{"compound": "TiAl(101)/OsO2(110)", "method": "r2SCAN+rVV10", "remark": "this method failed its lab check", "interface separation energy [J m⁻²]": 4.07, "adhesion work (no more than twice the surface energy of the metal) [J m⁻²]": 4.07, "contact angle [degrees]": 8}
{"compound": "Au(110)/Sc4C3(110)", "method": "r2SCAN+rVV10", "remark": "this method failed a lab check: work of separation", "work of separation per unit area [J m⁻²]": 3.24}
{"compound": "Fdd2 Au2O3(110) on P-4m2 HgCdTe2(100) [zincblende (110)]", "method": "r2SCAN+rVV10", "work of separation per unit area [J m⁻²]": 2.44, "shortest nearest-neighbour distance across the interface [Å]": 1.87, "interfacial dipole energy [eV]": 1.48}
{"compound": "Ru(0001)/corundum-structured In2O3(11−20)", "method": "r2SCAN+rVV10", "remark": "this method failed a lab check: a work of adhesion's change between two substrates", "interface separation energy [J m⁻²]": 2.09, "adhesion work (no more than twice the surface energy of the metal) [J m⁻²]": 2.09, "contact angle [degrees]": 111}
{"compound": "Ag(100)/BaZrN2(001)", "method": "r2SCAN+rVV10", "remark": "this method failed a lab check: work of separation", "work of separation per unit area [J m⁻²]": 0.886}
{"compound": "TiN(001)/Mo2C(110)", "method": "r2SCAN+rVV10", "interface separation energy [J m⁻²]": 2.87, "adhesion work (no more than twice the surface energy of the metal) [J m⁻²]": 2.87, "contact angle [degrees]": 52.5, "film–substrate separation [Å]": 1.88}
{"compound": "Ce(111)/LiF(001)", "method": "r2SCAN+rVV10", "remark": "this method failed a lab check: a work of adhesion's change between two substrates", "interface separation energy [J m⁻²]": 0.44, "adhesion work (no more than twice the surface energy of the metal) [J m⁻²]": 0.44, "contact angle [degrees]": 134}
{"compound": "Li2O(111)/ZnO(0001)B, fit 2", "method": "r2SCAN+rVV10", "work of separation per unit area [J m⁻²]": 1.67, "shortest nearest-neighbour distance across the interface [Å]": 1.83}
{"compound": "ZnTe(110)/Cu3TaS4(110)", "method": "r2SCAN+rVV10", "work of separation per unit area [J m⁻²]": 0.567, "shortest nearest-neighbour distance across the interface [Å]": 2.34, "interfacial dipole energy [eV]": -0.686}
{"compound": "Ta(110)/AlB2(10-12)", "method": "r2SCAN+rVV10", "work of separation per unit area [J m⁻²]": 4.65, "shortest nearest-neighbour distance across the interface [Å]": 2.22, "Φ(Ta) − Φ(AlB2) [eV]": 0.01}
{"compound": "Cs2S3(010)/ScTaO4(110)", "method": "r2SCAN+rVV10", "work of separation per unit area [J m⁻²]": 0.517, "shortest nearest-neighbour distance across the interface [Å]": 2.66, "interfacial dipole energy [eV]": -2.06}
{"compound": "TiB2(10-11)/hexagonal C(0001)", "method": "r2SCAN+rVV10", "work of separation per unit area [J m⁻²]": 0.429, "shortest nearest-neighbour distance across the interface [Å]": 3.25, "Φ(TiB2) − Φ(C) [eV]": 0.314}
{"compound": "GeSb2Te4(0001)/Ho2O2Se(0001)", "method": "r2SCAN+rVV10", "work of separation per unit area [J m⁻²]": 0.34, "shortest nearest-neighbour distance across the interface [Å]": 3.21, "interfacial dipole energy [eV]": -0.05}
{"compound": "Ia-3 La2O3(110) on P-3m1 MgBr2(0001)", "method": "r2SCAN+rVV10", "work of separation per unit area [J m⁻²]": 0.24, "shortest nearest-neighbour distance across the interface [Å]": 3.26, "interfacial dipole energy [eV]": 0.08}
{"compound": "P-4m2 HgCdTe2(100) [zincblende (110)] on I4/mmm Ca4As2O(001), fit 2", "method": "r2SCAN+rVV10", "work of separation per unit area [J m⁻²]": 0.622, "shortest nearest-neighbour distance across the interface [Å]": 2.74, "interfacial dipole energy [eV]": 1.60}
{"compound": "HfS3(001)/In2O3(110)", "method": "r2SCAN+rVV10", "work of separation per unit area [J m⁻²]": 0.521, "shortest nearest-neighbour distance across the interface [Å]": 2.81, "interfacial dipole energy [eV]": -0.818}
{"compound": "Fm-3m Cu(110) on I-42d AgAlTe2(110)", "method": "r2SCAN+rVV10", "remark": "this method failed a lab check: work of separation", "work of separation per unit area [J m⁻²]": 1.68}
{"compound": "rhombohedral MoS2(0001)/SnO(001)", "method": "r2SCAN+rVV10", "work of separation per unit area [J m⁻²]": 0.279, "shortest nearest-neighbour distance across the interface [Å]": 3.81, "interfacial dipole energy [eV]": 0.377}
{"compound": "Fm-3m LaTe(100) on Pm-3m HfRu(100)", "method": "r2SCAN+rVV10", "work of separation per unit area [J m⁻²]": 2.80, "shortest nearest-neighbour distance across the interface [Å]": 2.95, "Φ(LaTe) − Φ(HfRu) [eV]": -1.14}
{"compound": "PtSe2(0001)/MgCl2(0001)", "method": "r2SCAN+rVV10", "remark": "this method failed a lab check: work of separation", "work of separation per unit area [J m⁻²]": 0.245}
{"compound": "NaMgF3(010)/hexagonal GaN(11-20)", "method": "r2SCAN+rVV10", "work of separation per unit area [J m⁻²]": 1.53, "shortest nearest-neighbour distance across the interface [Å]": 2.06, "interfacial dipole energy [eV]": -1.04}
{"compound": "P-6m2 NbN(10-10) on P63/mmc Re(10-10)", "method": "r2SCAN+rVV10", "work of separation per unit area [J m⁻²]": 3.65, "shortest nearest-neighbour distance across the interface [Å]": 1.97, "Φ(NbN) − Φ(Re) [eV]": 0.76}
{"compound": "Ag2ZnSiO4(010)/CaSb2O6(10-11)", "method": "r2SCAN+rVV10", "work of separation per unit area [J m⁻²]": 1.19, "shortest nearest-neighbour distance across the interface [Å]": 1.99, "interfacial dipole energy [eV]": -0.64}
{"compound": "Pmc21 AlGaN2(100) [wurtzite (11-20)] on Pmc21 InGaN2(010) [wurtzite (10-10)]", "method": "r2SCAN+rVV10", "work of separation per unit area [J m⁻²]": 2.05, "shortest nearest-neighbour distance across the interface [Å]": 1.55, "interfacial dipole energy [eV]": -0.271}